Sc3SnN (Pm-3m) by PBEsol -> net spin moment 0.00 μB/atom
Sc6RhAl3 (P21/m) by r2SCAN -> net spin moment 0.00 μB/atom
Na5CoO2S (P4/mmm) by r2SCAN -> net spin moment 0.00 μB/atom
intermetallic EuPt (P6<sub>3</sub>/mmc, hexagonal) by HISS -> net spin moment 3.55 μB/atom
MgBa<sub>2</sub>O<sub>2</sub>I<sub>2</sub> (I4/mmm, tetragonal) by r2SCAN -> net spin moment 0.00 μB/atom
thallium titanium chloride (Tl<sub>3</sub>TiCl<sub>6</sub>) (P2<sub>1</sub>/c, monoclinic) by r²SCAN+U+rVV10 -> net spin moment 0.10 μB/atom
HfBiFeCaO<sub>6</sub> (R3, rhombohedral) by r2SCAN (remark: not the ground state) -> net spin moment 0.50 μB/atom
sodium lithium neptunium bromide (NaLiNpBr<sub>6</sub>) (P-31c, trigonal) by r²SCAN+rVV10 -> net spin moment 0.00 μB/atom
hafnium cobalt boride (HfCo<sub>2</sub>B<sub>2</sub>) (I4/mmm, tetragonal) by r2SCAN -> net spin moment 0.00 μB/atom
nickel zirconium fluoride (NiZrF<sub>6</sub>) (Fm-3m, cubic), (001) plane strained biaxially by +1.5% by HSE06 -> net spin moment 0.25 μB/atom
InCdSbTe (R3m, rhombohedral) by r2SCAN -> net spin moment 0.00 μB/atom
CaAgS<sub>2</sub>O<sub>8</sub> (P-1, triclinic) by r2SCAN -> net spin moment 0.00 μB/atom
CaPt4Si2 (Pnma) by r2SCAN -> net spin moment 0.00 μB/atom
intermetallic TiTa<sub>2</sub>W (Fm-3m, cubic) by r2SCAN -> net spin moment 0.00 μB/atom
barium silver americium sulfide (Ba<sub>2</sub>Ag<sub>5</sub>AmS<sub>6</sub>) (C2/m, monoclinic) by r2SCAN -> net spin moment 0.43 μB/atom
SrNiSi2O6 (C2/c) by r²SCAN+U -> net spin moment 0.00 μB/atom